First-principles data

When Ac3CoO6 (#36) is calculated with r2SCAN+U, the other spins edge below the valence band top is 0.31 eV and the other spins edge above the conduction band bottom is 1.65 eV. We ran r2SCAN+U on Ca2CrF8 (#2) and found that its other spins edge below the valence band top is 0.76 eV and its other spins edge above the conduction band bottom is 1.49 eV. We ran r2SCAN+U+rVV10 on KLi2VCl6 (#148) and found that its other spins edge below the valence band top is 1.00 eV and its other spins edge above the conduction band bottom is 1.21 eV. We ran r2SCAN+U on SrCmVO4 (#39) and found that its other spins edge below the valence band top is 1.73 eV and its other spins edge above the conduction band bottom is 0.56 eV. We ran r2SCAN+U on HgCd2PuO6 (#1) and found that its other spins edge below the valence band top is 0.51 eV and its other spins edge above the conduction band bottom is 0.53 eV. When Cs2Ni(NO3)4 (P-1) is calculated with r2SCAN+U, the other spins edge below the valence band top is 0.27 eV and the other spins edge above the conduction band bottom is 0.01 eV. We ran r2SCAN+U on Fr2CeAgI6 (#225) and found that its other spins edge below the valence band top is 0.27 eV and its other spins edge above the conduction band bottom is 0.90 eV.